First-principles data

DFT-PBE predicts that CrNiSi2 (space group P21) has a density of 5.88 g/cc, an energy relative to the most stable decomposition products of 55 meV/atom, an atomisation energy per atom of 4.88 eV atom⁻¹ and an electronic density of states at the Fermi level N(EF) of 0.41 per eV per atom.
DFT-PBEsol predicts that the (111) surface of Nb12AlGe2Sb (space group Fm-3) has a surface energy per unit area of 1.99 J m⁻².
DFT-PBE gives D022 TiAl3 (space group I4/mmm) (-0.75% biaxial strain in the (001) plane) a density of states N(E) averaged over approximately EF ± 0.2 eV of 0.411 states/eV per atom, a mean magnitude of the group velocity on the Fermi surface of 4.818 10⁵ m/s, an energy relative to the unstrained structure of 1.338 meV/atom and an avg. in-plane stress (+ = tension) of -2.035 GPa.
DFT-PBEsol gives SrGaSiH (space group P3m1) (under biaxial strain of -2% in the (0001) plane) (remark: doubtful) a hole eff. mass (directional harmonic avg.) of 0.792 mₑ.
r2SCAN+U gives Li5Fe3Si2O10 (space group P1) a density of 4.02 g/cc and an energy relative to the most stable decomposition products of 117 meV/atom.
DFT-r2SCAN gives NaVF6 (space group R-3) a volume of 12.3 Å3/atom.
DFT-r2SCAN gives Li2AlBS4 (space group I-4) a density of 2.15 g/cc and an atomisation energy per atom of 4.26 eV atom⁻¹.
the Wannier-Mott model (on r2SCAN's masses and permittivity) predicts that CsSiI3 (space group R3m) has an exciton radius in the hydrogenic Wannier-Mott model of 98.1 angstrom and an excitonic binding energy EB from the Mott–Wannier model of 0.009 eV.
DFT-HSE06 gives Rb2CaMnF6 (space group Fm-3m) a calculated direct gap Eg^dir of 5.38 eV.
DFT-PBEsol predicts that PaNpO6 (space group Fm-3m) has a calculated bandgap of 0.88 eV.
MACE-MPA-0 (machine-learned potential) predicts that InB3N4 (space group P-43m) has a min. optical phonon freq. at Γ (imag. as negative) of 232.6 1/cm.
DFT-PBEsol gives ScGaAl2N4 (space group P-42m) (under biaxial strain of +2.4% in the (001) plane) a vt (polycrystal) of 4.340 km/s and an elastic Debye temperature θD of 634.9 K.